Formula & Symmetry & Method & Result \\
\hline
C2H7CmO8S & P-1, triclinic & r²SCAN+rVV10 & Cm spin moment magnitude (with SOC) 6.32 μ_B; net spin magnetisation including spin-orbit coupling 6.84 μB per formula unit \\
NpCaNaCl6 & P-31c, trigonal & r²SCAN+U & Np spin moment magnitude (with SOC) 3.57 μ_B; net spin magnetisation including spin-orbit coupling 3.88 μB per formula unit \\
Co2Np & R3m, rhombohedral & r2SCAN meta-GGA & Np spin moment magnitude (with SOC) 3.04 μ_B \\
W2GdKO8 & C2/c, monoclinic & r2SCAN meta-GGA & Gd spin moment magnitude (with SOC) 6.85 μ_B; net spin magnetisation including spin-orbit coupling 6.97 μB per formula unit \\